Calculated properties

SevenNet-l3i5 (machine-learned potential) gives IrPdGe2 (iridium palladium germanide) (No. 31) a cell volume of 129.6 Å³ and a number of atoms in the cell of 8.
PET-OMAD-S (machine-learned potential) gives α-B (No. 166) a unit-cell volume (hexagonal axes, 36 atoms) of 257.9 Å³ and a volume per atom of 7.165 Å³.
MACE-MPA-0 (machine-learned potential) gives HfSn3S6Se2 (No. 8) a unit cell volume (Z = 2) of 599.1 Å³.
revPBE+D3(BJ) gives Se (No. 221) a unit cell volume (1 atom) of 21.28 Å³ and a volume per atom of 21.28 Å³.
DFT-PBE gives CoGe2 (cobalt germanide) (No. 64) a unit cell volume (Z = 8) of 356.5 Å³.
DFT-PBE gives zinc-blende ZnSe (No. 216) a conventional cell volume (Z = 4) of 187.8 Å³.
DFT-r2SCAN predicts that body-centered cubic Rb has a cell volume V (2 atoms) of 189.4 Å³ and a volume per atom of 94.72 Å³.
DFT-PBE predicts that Ta2Nb2CN3 (P4/mmm) has a cell volume of 87.22 Å³ and a number of formula units Z of 1.
r²SCAN+rVV10 predicts that NaAuSe (sodium gold selenide) (No. 129) has a cell volume V (Z = 2) of 125.3 Å³.
DFT-r2SCAN gives MgCd2SSe2 (P3m1) a unit cell volume of 127.6 Å³ and a number of formula units Z of 1.
r²SCAN+U gives MgMn3Mo4O16 (P2) a conventional cell volume (24 atoms) of 271.0 Å³.
r²SCAN+rVV10 predicts that RhSiSb (Cmce) has a volume of the conventional unit cell of 428.4 Å³ and a number of formula units Z of 8.
DFT-PBEsol predicts that Pb2CdSnTe4 (lead cadmium tin telluride) (No. 69) (remark: doubtful: it relaxed to a cell whose proportions differ from the given one's by over 8%) has a unit cell volume of 1001 Å³ and a number of atoms in the cell of 32.
r²SCAN+rVV10 gives Cs6HTe2F (No. 225) a unit-cell volume of 1561 Å³ and a number of atoms in the cell of 40.
DFT-r2SCAN gives Sc3CoRu2Sn3 intermetallic (No. 189) a unit-cell volume (Z = 1) of 162.9 Å³ and a volume per atom of 18.10 Å³.
AM05 gives BeMgCd2Te3Se (No. 8) a unit cell volume (16 atoms) of 468.3 Å³.
r²SCAN+D3(BJ) predicts that TiTe2 (titanium telluride) (No. 186) has a unit-cell volume (Z = 2) of 165.1 Å³.
MS-B86bl gives NiAu3Al8 intermetallic (No. 221) a volume of the unit cell (Z = 1) of 209.4 Å³.
HISS gives Fe3CoNi12 intermetallic (No. 123) a cell volume V (16 atoms) of 178.8 Å³.
DFT-PBEsol predicts that HfGeSe4 (No. 88) has a unit cell volume (24 atoms) of 534.0 Å³.
DFT (LDA) gives Na2MgZn (P63/mmc) a unit cell volume of 188.5 Å³, a number of atoms in the cell of 8 and a volume per atom of 23.56 Å³.
DFT-PBEsol predicts that AgNaF2 (R-3m) has a unit cell volume (hexagonal axes, Z = 3) of 159.4 Å³.
DFT-HSE06 predicts that MnHfSb2 (P-3m1) has a unit cell volume of 96.27 Å³, a number of atoms in the cell of 4 and a volume per atom of 24.07 Å³.
DFT-r2SCAN predicts that Na2ZnSe2 (Ibam) has a conventional cell volume of 471.8 Å³ and a number of formula units Z of 4.
DFT-r2SCAN gives SrNiPd2Ga4 intermetallic (No. 166) a conventional cell volume (hexagonal axes) of 429.6 Å³ and a number of formula units Z of 3.
DFT-HSE06 predicts that Ba2Bi3 intermetallic (No. 12) has a unit cell volume (Z = 2) of 389.5 Å³ and a volume per atom of 38.95 Å³.
DFT-HSE06 gives ordered Sr0.5Ca0.5F2 (No. 123) a unit cell volume (18 atoms) of 269.5 Å³.
DFT-r2SCAN gives Ga2Al2B3P7 (Imm2) a cell volume of 457.4 Å³ and a number of formula units Z of 2.
MACE-MPA-0 (machine-learned potential) predicts that Nb4B2SnSe (P-6m2) has a unit-cell volume (Z = 1) of 125.8 Å³.
DFT-r2SCAN gives rock-salt ScN (No. 225) a unit-cell volume of 91.73 Å³, a number of atoms in the cell of 8 and a volume per atom of 11.47 Å³.
DFT-r2SCAN gives Sm2O2(CO3) (Cmcm) a volume of the unit cell (96 atoms) of 1245 Å³.
DFT-PBE gives BSi2N (No. 25) a cell volume V (Z = 1) of 44.52 Å³.